## Au3KSn3 (Pmmn), (011) surface plane
DFT-r2SCAN results
work function: 3.1 eV

## MoSeTe (P-3m1), -2.4% biaxial strain in the (0001) plane
GW (G0W0 from LDA) results
remark: doubtful
theoretical band gap: 0.8 eV

## AlBN2 (P-4m2)
PBEsol0 results
theoretical smallest direct gap: 4.995 eV

## WSe2, doped with 10^18.9 cm⁻³ As, grown at 1025 °C with anion share 0.25
r²SCAN results
remark: an upper limit
log10 of the compensating charge per cm³: 12